First-principles data

formula; space group; theory; remark; bulk-to-shear modulus ratio; speed of longitudinal sound waves [km/s]; vt [km/s]; average sound speed v_avg [km/s]; Debye temperature [K]; amorphous limit of the lattice thermal conductivity [W m⁻¹ K⁻¹]
Sn2Se3; R-3c; r2SCAN+rVV10; metallic, and in good metals electrons carry most of the heat; 3.76; 3.62; 1.60; 1.81; 179; 0.42
monoclinic Co2 In5 Zr4; P2/m, No. 10; r²SCAN; metallic, and in good metals electrons carry most of the heat; 1.64; 4.79; 2.78; 3.08; 337; 0.77
monoclinic Cs2 Se6 Y2 Zr1; C2/m, No. 12; r2SCAN+rVV10; -; 1.70; 3.63; 2.08; 2.31; 215; 0.42
orthorhombic Co1 Ir2; Cmcm, No. 63; r²SCAN; metallic, and in good metals electrons carry most of the heat; 1.74; 5.34; 3.05; 3.38; 426; 1.1